| formula | space group | functional | result |
|---|---|---|---|
| SiGeO4 | I-4 | r²SCAN | unit-cell volume (12 atoms) 184.1 Å³ |
| tetragonal Cu₂BrI | P4₂cm | r2SCAN+D3(BJ) | volume of the unit cell (8 atoms) 213.7 Å³ |
| hexagonal Nb₂AlN | P6₃/mmc | HSE06 | unit cell volume (8 atoms) 109.9 Å³ |
| tetragonal LaScV₂O₈ | I4̄m2 | PBEsol | cell volume V (Z = 2) 319.1 Å³; volume per atom 13.29 Å³ |
| GaCu3 | Pm-3m | HSEsol | conventional cell volume (Z = 1) 48.36 Å³ |
| antifluorite Mg₂Si | - | vdW-DF3-opt2 | conventional cell volume 254.0 Å³; number of atoms in the cell 12 |
| tetragonal Sr₄LaBiTe₄ | I4/m | r2SCAN+rVV10 | volume of the conventional unit cell (Z = 2) 740.2 Å³ |
| tetragonal Pt₂Au | I4/mmm | r²SCAN | unit cell volume 95.97 Å³; number of atoms in the cell 6 |
| monoclinic Ga₃Sb₂N | Cc | PBE | unit cell volume (24 atoms) 543.7 Å³ |
| orthorhombic TiRu₂O₆ | Cmmm | r²SCAN | unit cell volume 378.4 Å³; number of formula units Z 4 |
| cubic HfNbCl₆ | Fm3̄m | SevenNet-0 (machine-learned potential) | volume of the unit cell (32 atoms) 967.2 Å³; volume per atom 30.22 Å³ |
| orthorhombic Ti₈Ga₄N | Pmmm | r²SCAN | unit cell volume (Z = 1) 198.9 Å³ |
| orthorhombic Sb₂Te₃ | Immm | PET-MAD-S 1.6 (machine-learned potential) | unit cell volume (20 atoms) 638.6 Å³ |
| tetragonal Ca₂GdIn₉ | I4/mmm | PBEsol | volume of the unit cell (Z = 4) 1177 Å³ |
| D03 Fe₃Ga | Fm3̄m | PBEsol | cell volume V (16 atoms) 182.0 Å³ |
| orthorhombic Rh₂Co₂Pb₅ | Fmmm | PBE | unit cell volume 1489 Å³; number of atoms in the cell 72 |
| cubic LaDyRh₂ | Fm3̄m | PBE | cell volume V (16 atoms) 347.5 Å³ |
| triclinic Ca₈TaNb₇O₂₄(O₂)₄ | P1 | r²SCAN | cell volume 677.3 Å³; number of formula units Z 1; volume per atom 14.11 Å³ |
| diamond cubic Si | Fd3̄m | PW91 | unit cell volume (8 atoms) 163.8 Å³; volume per atom 20.47 Å³ |
| cubic Li₂AuCl | Fm3̄m | r²SCAN | unit cell volume 289.7 Å³; number of atoms in the cell 16; volume per atom 18.11 Å³ |
| triclinic (ClOF₃)₂(Cl₂) | P1̄ | r2SCAN+rVV10 | unit cell volume (Z = 1) 198.8 Å³ |
| orthorhombic Zr₂Pd₄HgAu | Cmmm | PET-OMAD-S (machine-learned potential) | volume of the conventional unit cell (Z = 2) 266.6 Å³ |
| SrCaTe2 | P4/mmm | PBEsol | unit cell volume 135.4 Å³; number of formula units Z 1; volume per atom 33.84 Å³ |
| orthorhombic HfZr₃O₈ | Amm2 | SevenNet-0 (machine-learned potential) | unit cell volume 279.0 Å³; number of formula units Z 2 |